Simulation summary

[DFT (r2SCAN)] monoclinic Na3Mg2TaO6 (C2/m): self-trapped hole (STH) binding energy = 0.76 eV, single-particle level of the hole polaron measured from the VBM = 2.26 eV